Task: estimate the PET-OMat-S (machine-learned potential) result for BeCu₂SnSe₄ (Ama2).
Answer: formation enthalpy -0.34 eV/atom

Q: What does r2SCAN meta-GGA give for SnGeSi8 (Cm)?
A: The formation enthalpy is 0.05 eV/atom.